crystal	space group	case	method	remark	result
ordered Sr₀.₅Ca₀.₅As	P6̄2m, #189	-	r2SCAN+rVV10	-	shear modulus μ 29.8 GPa; Young modulus 74.1 GPa; Poisson ratio 0.24; density ρ 4.07 g/cm3; bulk modulus of elasticity 48.2 GPa; Ranganathan–Ostoja-Starzewski anisotropy index 0.05
strontium aluminum antimonide (Sr₃AlSb₃)	Cmce, #64	-	HSE06 + spin-orbit coupling	-	relaxation-time-normalized electrical conductivity of the undoped crystal parallel to the a axis at 600 K 0.00086 ×10¹⁸ per Ω m s; relaxation-time-normalized electrical conductivity of the undoped crystal parallel to the a axis at 900 K 0.023 ×10¹⁸ per Ω m s; relaxation-time-normalized electrical conductivity of the undoped crystal parallel to the b axis at 600 K 0.0011 ×10¹⁸ per Ω m s; relaxation-time-normalized electrical conductivity of the undoped crystal parallel to the b axis at 900 K 0.031 ×10¹⁸ per Ω m s; undoped conductivity σ along lattice vector c divided by scattering time τ at 600 K 0.0013 ×10¹⁸ per Ω m s; undoped conductivity σ along lattice vector c divided by scattering time τ at 900 K 0.034 ×10¹⁸ per Ω m s
Ti-Cr-Al compound Ti₃Cr₈Al	R3m, #160	-	r2SCAN	-	ε″ (interband, 0.5 eV) 81; ε″ (interband, 0.75 eV) 59; ε″ (interband, 1 eV) 48; ε″ (interband, 1.25 eV) 49; ε″ (interband, 1.5 eV) 46; ε″ (interband, 2 eV) 41
γ-AlTi	-	-	AM05	-	magnetic moment per atom 0.00 μB/atom
Sr-Ag-Ga compound Sr₂Ag₅Ga₄	Fmmm, #69	-	r2SCAN	-	Sr 4d contribution to N(EF) in states per eV per Sr atom 0.46; Ag 4d contribution to N(EF) in states per eV per Ag atom 0.056; Ga 4s contribution to N(EF) in states per eV per Ga atom 0.063; Ga 4p contribution to N(EF) in states per eV per Ga atom 0.51
titanium tin carbide (Ti₆Sn₂C)	P3̄m1, #164	-	r2SCAN	-	average net Bader charge per Ti atom 0.92 e; average net Bader charge per Sn atom -1.67 e; average net Bader charge per C atom -2.16 e
Sc₃La₂P₄As	Imm2, #44	(010) plane strained biaxially by +1.6%	AM05	-	calculated band-gap energy 0.00 eV
La3RuSn	Pm-3m	-	PBEsol+DMFT	-	largest local d moment surviving at long times in the paramagnet 0.055 Bohr magnetons; largest instantaneous d-shell moment m_inst 1.436 Bohr magnetons; ratio of the quasiparticle effective mass to the band mass 1.012
mullite-type Mn₂NdO₅	-	temp. 300 K	r2SCAN+U	-	median mean free path of heat carriers 120 nm; median group velocity of heat-carrying phonons 3.4 km/s; median relaxation time τ of the heat carriers 25 ps
C₂₀H₁₆Br₂CuN₈O₈	P1̄, #2	-	r2SCAN+rVV10	-	EFG Vzz (Cu) -10.6 ×10²¹ V/m²; η of the EFG at Cu 0.13; Cu quadrupolar coupling magnitude 56.5 MHz; highest-frequency Cu NQR line 28.4 MHz; EFG Vzz (Br) 76.5 ×10²¹ V/m²; η of the EFG at Br 0.32
Tl₂PtI₆O₁₈	R3̄, #148	-	r2SCAN	-	6s orbital population per Tl atom (occupied states) 1.9; DOS-weighted average of E − E_VBM over occupied Tl 6s states -2.28 eV; 6p orbital population per Tl atom (occupied states) 0.5; DOS-weighted average of E − E_VBM over occupied Tl 6p states -3.28 eV; 5d orbital population per Pt atom (occupied states) 7.6; DOS-weighted average of E − E_VBM over occupied Pt 5d states -3.66 eV
La2Ir3CuGa4	P-4m2	+2% biaxial strain in the (110) plane, other dimensions held	r2SCAN	-	mean nearest-neighbour (NN) spacing 2.685 angstrom; shortest La nearest-neighbour distance 3.243 angstrom; longest La bond length in the first coordination shell 3.433 angstrom
Mg-Au-In compound Mg₂AuIn₈	P4/mmm, #123	-	r2SCAN	-	EFG Vzz (Mg) 0.33 ×10²¹ V/m²; η of the EFG at Mg 0.00; Mg quadrupolar coupling magnitude 1.61 MHz; highest-frequency Mg NQR line 0.482 MHz
TlBS₂	R3̄m, #166	-	HSE06	-	calculated band-gap energy 2.48 eV
WMnO₃Cl₂	Cmcm, #63	-	r2SCAN+U	-	Mn spin moment magnitude (with SOC) 4.17 Bohr magnetons
melt-quenched amorphous Si-Ca-O-N (cation ratio Si:Ca = 64:36, N/(N+O) = 0.29)	-	-	r2SCAN+rVV10	a learned potential made the glass	electronic dielectric constant εel 2.99; static relative permittivity 8.96